K10Cd4Si4S17 (R3c) / r²SCAN+rVV10 / total magnetic moment 0.00 μB per formula unit
TaSe2 (P-1) / r²SCAN+rVV10 / total spin moment 0.1 μB per formula unit
sodium ruthenium silicide (NaRu3Si2) (P6/mmm) / SCAN (remark: another spin order may be lower) / net moment 2.29 μB/formula unit
EuHCl (P4/nmm) / WC / total magnetic moment 7.00 μB per formula unit
lead chromium fluoride (PbCrF4) (P4/mbm) / r²SCAN+U (remark: the magnetic order is undecided) / total magnetic moment 4.00 μB/formula unit
Cs6OI2 (Fm-3m) / DFT-r2SCAN / net moment 0.00 μB/formula unit
cotunnite-type BaCl2 / optB86b-vdW / total magnetic moment 0.00 μB per formula unit
Lu-Cu-Be compound LuCu4Be (P-6m2) / DFT-r2SCAN / magnetic moment 0.00 μB/formula unit
sodium cadmium vanadium fluoride (NaCdVF6) (P-31c) / PBE+U (remark: another spin order may be lower) / total spin moment per formula unit 2.00 μB
Ir4Cu4BiBa7O24 (P1) / r²SCAN+U (remark: the magnetic order is undecided) / total magnetic moment 0.00 μB per formula unit
Fe-Co-Zn compound Fe5CoZn2 (Pbam) / DFT-r2SCAN (remark: another spin order may be lower) / total spin moment 14.72 μB per formula unit
RbRhNpS3 (P21/m) / r²SCAN+rVV10 / total magnetic moment per formula unit 0.00 μB
CdSb2S4 (C2/m) / r²SCAN+rVV10 / net moment per formula unit 0.00 μB
yttrium scandium telluride (YSc2Te) (Cmcm) / DFT-r2SCAN / magnetic moment 0.94 μB per formula unit
Pt-Al-Sn compound Pt3Al3Sn4 (Im-3m) / DFT-PBE / net magnetic moment 0.00 μB/formula unit
Li3Ag9Te2 (P21/m) / DFT-r2SCAN / net moment m per formula unit 0.00 Bohr magnetons